| Formula | Symmetry | Functional | Result |
|---|---|---|---|
| ordered Pb$_{2}$ZnSe$_{2.5}$Te$_{0.5}$ | P$\bar{3}$m1 | r2SCAN+SOC | cell volume V 316.4 Å³; number of atoms in the cell 12 |
| ScTaAl2As2 | F222 | PET-OMAD-S (machine-learned potential) | cell volume V 399.5 Å³; number of atoms in the cell 24 |
| ZrNbAg$_{12}$Sb$_{2}$ | I4/mmm | HSE06 | cell volume V (Z = 2) 608.8 Å³; volume per atom 19.02 Å³ |
| FePt$_{4}$Pd | P4/mmm | EAM (force field) | cell volume V (Z = 1) 85.03 Å³ |
| ordered Ba$_{0.5}$Sr$_{0.5}$Ca$_{2}$PBi | I4mm | PBEsol+D3(BJ) | cell volume V (20 atoms) 667.9 Å³ |
| B20 MnSi | P213 | vdW-DF-cx | cell volume V (Z = 4) 90.40 Å³ |
| Ba$_{4}$Ta$_{2}$S$_{9}$ | P321 | r²SCAN | cell volume V 1252 Å³; number of atoms in the cell 45; volume per atom 27.82 Å³ |
| Sc$_{3}$NiZn$_{2}$ | P4/mmm | optB88-vdW | cell volume V 105.0 Å³; number of atoms in the cell 6 |
| CuAsS | P-3m1 | HSE06 | cell volume V (6 atoms) 117.2 Å³ |
| Sc$_{2}$Se | P4/nmm | TM | cell volume V 130.9 Å³; number of atoms in the cell 6 |
| HfV$_{5}$Cr$_{2}$ | I4/mmm | r2SCAN+rVV10 | cell volume V (Z = 2) 217.2 Å³ |
| SrIn$_{2}$As$_{2}$ | P6$_{3}$/mmc | r2SCAN+rVV10 | cell volume V (Z = 2) 280.9 Å³ |
| ordered NaReAs$_{0.5}$P$_{0.5}$ | P4mm | PW91 | cell volume V (6 atoms) 114.0 Å³; volume per atom 19.01 Å³ |
| HfMo$_{2}$Si$_{3}$C$_{6}$ | P3m1 | GGA-PBEsol | cell volume V (Z = 1) 143.4 Å³; volume per atom 11.95 Å³ |
| hexagonal-diamond germanium | - | GFN1-xTB (tight binding) | cell volume V 97.39 Å³; number of atoms in the cell 4; volume per atom 24.35 Å³ |
| NiMn$_{2}$O$_{5}$ | P$\bar{1}$ | GGA-PBE | cell volume V 153.1 Å³; number of formula units Z 2; volume per atom 9.570 Å³ |